Calculated properties

When tetragonal Au3Cu4Ni (I4/mmm, No. 139) is calculated with r²SCAN, the density of electronic states at εF is 0.30 per eV per atom. When cubic ZrHf3N (Pm-3m, No. 221) is calculated with r²SCAN, the density of electronic states at εF is 0.81 per eV per atom. When orthorhombic SnSc2 (Pnma, No. 62) is calculated with r²SCAN, the density of electronic states at εF is 0.71 per eV per atom. When trigonal Cr8Ta3Hf (P3m1, No. 156) is calculated with r²SCAN, the density of electronic states at εF is 0.64 per eV per atom. We ran r²SCAN on tetragonal Ga2Pd2Ca (P4/nmm, No. 129) and found that its density of electronic states at εF is 0.52 per eV per atom. We ran r²SCAN on monoclinic Zn11IrZr (C2/m, No. 12) and found that its density of electronic states at εF is 0.29 per eV per atom. We ran r²SCAN on tetragonal Al2Pt2NiMnTi2 (P-4m2, No. 115) and found that its density of electronic states at εF is 0.41 per eV per atom. We ran r²SCAN on monoclinic Ga3Ag2Mg4 (C2/m, No. 12) and found that its density of electronic states at εF is 0.29 per eV per atom. We ran r²SCAN on orthorhombic Ir2YLaGe4 (Immm, No. 71) and found that its density of electronic states at εF is 0.37 per eV per atom. When orthorhombic Pd2Ca3P3 (Cmcm, No. 63) is calculated with r²SCAN, the density of electronic states at εF is 0.30 per eV per atom. When tetragonal Ag2Mg4Ca (P42/mnm, No. 136) is calculated with r²SCAN, the density of electronic states at εF is 0.39 per eV per atom. When tetragonal GaNi2LaAs (P4/nmm, No. 129) is calculated with r²SCAN, the density of electronic states at εF is 0.56 per eV per atom. We ran r²SCAN on tetragonal Al5RuFe4 (P4/mmm, No. 123) and found that its density of electronic states at εF is 0.35 per eV per atom. When orthorhombic Mn3V13 (Amm2, No. 38) is calculated with r²SCAN, the density of electronic states at εF is 0.93 per eV per atom. When tetragonal SnCoMg (P4/nmm, No. 129) is calculated with r²SCAN, the density of electronic states at εF is 0.42 per eV per atom. We ran r²SCAN on rhombohedral AuCu2MgSc4 (R-3m, No. 166) and found that its density of electronic states at εF is 0.82 per eV per atom. We ran r²SCAN on Mg2Pd5ZnB2 (P4/mbm) and found that its density of electronic states at εF is 0.42 per eV per atom. When orthorhombic In2Pd3Mn (Cmmm, No. 65) is calculated with r²SCAN, the density of electronic states at εF is 0.31 per eV per atom. When tetragonal Ni4ErAs2 (P42/mnm, No. 136) is calculated with r²SCAN, the density of electronic states at εF is 0.68 per eV per atom. When monoclinic PdRh2RuLa8 (P2/m, No. 10) is calculated with r²SCAN, the density of electronic states at εF is 0.91 per eV per atom. We ran r²SCAN on Hf2Ni3Al9 (C2/c) and found that its density of electronic states at εF is 0.36 per eV per atom. When hexagonal Ga2InAu2 (P63/mmc, No. 194) is calculated with r²SCAN, the density of electronic states at εF is 0.32 per eV per atom. When tetragonal PdNi4Y2As3 (P-4m2, No. 115) is calculated with r²SCAN, the density of electronic states at εF is 0.54 per eV per atom. When Ba2Sr6Ir (Fm-3m) is calculated with r²SCAN, the density of electronic states at εF is 0.81 per eV per atom.